DFT results

Task: estimate the r²SCAN result for Fe13Si2 in P-1.
Answer: elastic constant (C24) 23.9 GPa, elastic constant (C25) 32.7 GPa, elastic constant (C26) -7.9 GPa, elastic constant (C34) -25.1 GPa, elastic constant (C35) 13.0 GPa and elastic constant (C36) 7.4 GPa